{"formula": "Ba3Sr3As2PBr3", "sg": "Cm", "xc": "PBEsol+D3(BJ)", "V/N [A^3/atom]": 32.3}
{"formula": "AgCo4Ga5", "sg": "P4/mmm", "xc": "r2SCAN", "magnetic moment [μ_B/atom]": 0.00}